We ran r²SCAN+rVV10 on monoclinic CrTl3Sb2Te6 (space group C2/m, #12) and found that its plasma frequency is 0.35 eV, its rms Fermi velocity is 2.30 ×10⁵ m/s, its resistivity times mean free path is 984 ×10⁻¹⁶ Ω m², its lowest plasma frequency is 0.32 eV, its highest plasma frequency is 0.38 eV and its resistivity times mean free path along best axis is 791 ×10⁻¹⁶ Ω m².

We ran r2SCAN meta-GGA on Mg2Rh4In2B (space group I4/mmm) and found that its plasma frequency is 5.17 eV, its rms Fermi velocity is 7.75 ×10⁵ m/s, its resistivity times mean free path is 14.8 ×10⁻¹⁶ Ω m², its lowest plasma frequency is 4.42 eV, its highest plasma frequency is 6.43 eV and its resistivity times mean free path along best axis is 10.1 ×10⁻¹⁶ Ω m².

We ran r2SCAN meta-GGA on Ti3MoPt (space group Cmcm) and found that its plasma frequency is 3.26 eV, its rms Fermi velocity is 3.24 ×10⁵ m/s, its resistivity times mean free path is 15.9 ×10⁻¹⁶ Ω m², its lowest plasma frequency is 1.74 eV, its highest plasma frequency is 3.83 eV and its resistivity times mean free path along best axis is 11.6 ×10⁻¹⁶ Ω m².

We ran r²SCAN+rVV10 on orthorhombic PtRhCa6 (space group Amm2, #38) and found that its plasma frequency is 2.75 eV, its rms Fermi velocity is 3.95 ×10⁵ m/s, its resistivity times mean free path is 26.9 ×10⁻¹⁶ Ω m², its lowest plasma frequency is 2.42 eV, its highest plasma frequency is 2.96 eV and its resistivity times mean free path along best axis is 23.6 ×10⁻¹⁶ Ω m².

When Nb5Ru10ZnB4 (space group P4/m) is calculated with r2SCAN meta-GGA, the plasma frequency is 3.25 eV, the rms Fermi velocity is 4.00 ×10⁵ m/s, the resistivity times mean free path is 19.9 ×10⁻¹⁶ Ω m², the lowest plasma frequency is 2.15 eV, the highest plasma frequency is 4.74 eV and the resistivity times mean free path along best axis is 10.1 ×10⁻¹⁶ Ω m².

We ran r2SCAN meta-GGA on SrMgSn3 (space group I-4m2) and found that its plasma frequency is 3.41 eV, its rms Fermi velocity is 5.40 ×10⁵ m/s, its resistivity times mean free path is 27.2 ×10⁻¹⁶ Ω m², its lowest plasma frequency is 2.84 eV, its highest plasma frequency is 4.33 eV and its resistivity times mean free path along best axis is 18.2 ×10⁻¹⁶ Ω m².

We ran r2SCAN meta-GGA on triclinic GaIn5Mg4 (space group P-1, #2) and found that its plasma frequency is 7.51 eV, its rms Fermi velocity is 11.6 ×10⁵ m/s, its resistivity times mean free path is 10.8 ×10⁻¹⁶ Ω m², its lowest plasma frequency is 6.88 eV, its highest plasma frequency is 7.90 eV and its resistivity times mean free path along best axis is 9.84 ×10⁻¹⁶ Ω m².

When orthorhombic PdNiSi2 (space group Pmc21, #26) is calculated with r2SCAN meta-GGA, the plasma frequency is 5.11 eV, the rms Fermi velocity is 7.33 ×10⁵ m/s, the resistivity times mean free path is 14.2 ×10⁻¹⁶ Ω m², the lowest plasma frequency is 4.35 eV, the highest plasma frequency is 5.82 eV and the resistivity times mean free path along best axis is 10.8 ×10⁻¹⁶ Ω m².

We ran r2SCAN meta-GGA on orthorhombic GaCu2Zr2 (space group Immm, #71) and found that its plasma frequency is 4.18 eV, its rms Fermi velocity is 3.94 ×10⁵ m/s, its resistivity times mean free path is 12.2 ×10⁻¹⁶ Ω m², its lowest plasma frequency is 3.62 eV, its highest plasma frequency is 4.66 eV and its resistivity times mean free path along best axis is 10.0 ×10⁻¹⁶ Ω m².

We ran r2SCAN meta-GGA on tetragonal AuCuZr (space group I4mm, #107) and found that its plasma frequency is 2.85 eV, its rms Fermi velocity is 4.10 ×10⁵ m/s, its resistivity times mean free path is 26.8 ×10⁻¹⁶ Ω m², its lowest plasma frequency is 2.33 eV, its highest plasma frequency is 3.07 eV and its resistivity times mean free path along best axis is 22.1 ×10⁻¹⁶ Ω m².

We ran r2SCAN meta-GGA on hexagonal In3AuNi2Y3 (space group P-62m, #189) and found that its plasma frequency is 3.68 eV, its rms Fermi velocity is 4.55 ×10⁵ m/s, its resistivity times mean free path is 18.2 ×10⁻¹⁶ Ω m², its lowest plasma frequency is 2.68 eV, its highest plasma frequency is 5.12 eV and its resistivity times mean free path along best axis is 9.99 ×10⁻¹⁶ Ω m².

We ran r2SCAN meta-GGA on Ti4InC2Sb (space group P-6m2) and found that its plasma frequency is 3.82 eV, its rms Fermi velocity is 4.80 ×10⁵ m/s, its resistivity times mean free path is 16.5 ×10⁻¹⁶ Ω m², its lowest plasma frequency is 1.85 eV, its highest plasma frequency is 4.49 eV and its resistivity times mean free path along best axis is 12.0 ×10⁻¹⁶ Ω m².

We ran r2SCAN meta-GGA on Sr2PdZn3Ge4 (space group P-4m2) and found that its plasma frequency is 4.69 eV, its rms Fermi velocity is 7.18 ×10⁵ m/s, its resistivity times mean free path is 17.7 ×10⁻¹⁶ Ω m², its lowest plasma frequency is 3.16 eV, its highest plasma frequency is 5.29 eV and its resistivity times mean free path along best axis is 14.0 ×10⁻¹⁶ Ω m².

We ran r2SCAN meta-GGA on MnIr5Al4 (space group P4/mmm) and found that its plasma frequency is 3.76 eV, its rms Fermi velocity is 7.37 ×10⁵ m/s, its resistivity times mean free path is 27.2 ×10⁻¹⁶ Ω m², its lowest plasma frequency is 1.22 eV, its highest plasma frequency is 4.52 eV and its resistivity times mean free path along best axis is 19.0 ×10⁻¹⁶ Ω m².

When monoclinic Au3Pd4Ti2 (space group C2/m, #12) is calculated with r2SCAN meta-GGA, the plasma frequency is 3.14 eV, the rms Fermi velocity is 3.33 ×10⁵ m/s, the resistivity times mean free path is 17.7 ×10⁻¹⁶ Ω m², the lowest plasma frequency is 2.69 eV, the highest plasma frequency is 3.33 eV and the resistivity times mean free path along best axis is 15.1 ×10⁻¹⁶ Ω m².

We ran r2SCAN meta-GGA on orthorhombic Sc2Si (space group Pnma, #62) and found that its plasma frequency is 1.78 eV, its rms Fermi velocity is 2.35 ×10⁵ m/s, its resistivity times mean free path is 39.8 ×10⁻¹⁶ Ω m², its lowest plasma frequency is 1.26 eV, its highest plasma frequency is 2.24 eV and its resistivity times mean free path along best axis is 27.8 ×10⁻¹⁶ Ω m².

We ran r²SCAN+rVV10 on monoclinic Y5PSe5 (space group C2/m, #12) and found that its plasma frequency is 3.61 eV, its rms Fermi velocity is 6.73 ×10⁵ m/s, its resistivity times mean free path is 26.2 ×10⁻¹⁶ Ω m², its lowest plasma frequency is 3.10 eV, its highest plasma frequency is 4.04 eV and its resistivity times mean free path along best axis is 22.1 ×10⁻¹⁶ Ω m².

When trigonal Ga2Nb3ZrC2 (space group P3m1, #156) is calculated with r2SCAN meta-GGA, the plasma frequency is 3.51 eV, the rms Fermi velocity is 4.38 ×10⁵ m/s, the resistivity times mean free path is 18.8 ×10⁻¹⁶ Ω m², the lowest plasma frequency is 2.77 eV, the highest plasma frequency is 3.82 eV and the resistivity times mean free path along best axis is 16.4 ×10⁻¹⁶ Ω m².

When Y2Co2Zn (space group Immm) is calculated with r2SCAN meta-GGA, the plasma frequency is 3.68 eV, the rms Fermi velocity is 4.12 ×10⁵ m/s, the resistivity times mean free path is 16.2 ×10⁻¹⁶ Ω m², the lowest plasma frequency is 3.11 eV, the highest plasma frequency is 4.19 eV and the resistivity times mean free path along best axis is 13.2 ×10⁻¹⁶ Ω m².

When Ce4C2IBr4 (space group C2/m) is calculated with r²SCAN+rVV10, the plasma frequency is 1.36 eV, the rms Fermi velocity is 3.72 ×10⁵ m/s, the resistivity times mean free path is 99.6 ×10⁻¹⁶ Ω m², the lowest plasma frequency is 0.15 eV, the highest plasma frequency is 2.34 eV and the resistivity times mean free path along best axis is 33.9 ×10⁻¹⁶ Ω m².

When monoclinic V2MnNa2S6 (space group C2/m, #12) is calculated with r2SCAN meta-GGA, the plasma frequency is 0.52 eV, the rms Fermi velocity is 0.99 ×10⁵ m/s, the resistivity times mean free path is 203 ×10⁻¹⁶ Ω m², the lowest plasma frequency is 0.25 eV, the highest plasma frequency is 0.73 eV and the resistivity times mean free path along best axis is 115 ×10⁻¹⁶ Ω m².

When orthorhombic ZnPdLaCa (space group Amm2, #38) is calculated with r2SCAN meta-GGA, the plasma frequency is 3.22 eV, the rms Fermi velocity is 3.57 ×10⁵ m/s, the resistivity times mean free path is 18.9 ×10⁻¹⁶ Ω m², the lowest plasma frequency is 3.17 eV, the highest plasma frequency is 3.26 eV and the resistivity times mean free path along best axis is 18.4 ×10⁻¹⁶ Ω m².

When NiCu14Si (space group Amm2) is calculated with r2SCAN meta-GGA, the plasma frequency is 5.59 eV, the rms Fermi velocity is 6.42 ×10⁵ m/s, the resistivity times mean free path is 10.8 ×10⁻¹⁶ Ω m², the lowest plasma frequency is 5.52 eV, the highest plasma frequency is 5.64 eV and the resistivity times mean free path along best axis is 10.7 ×10⁻¹⁶ Ω m².

We ran r2SCAN meta-GGA on tetragonal AgRuBaP (space group P4/nmm, #129) and found that its plasma frequency is 3.13 eV, its rms Fermi velocity is 4.24 ×10⁵ m/s, its resistivity times mean free path is 24.5 ×10⁻¹⁶ Ω m², its lowest plasma frequency is 1.91 eV, its highest plasma frequency is 3.59 eV and its resistivity times mean free path along best axis is 20.0 ×10⁻¹⁶ Ω m².